crystal; space group; theory; total spin moment [μB per formula unit]
Be1 Co3 Hf2 Si4; #115; DFT-r2SCAN; 0.00
LiZn2BO4; Pc; DFT-r2SCAN; 0.00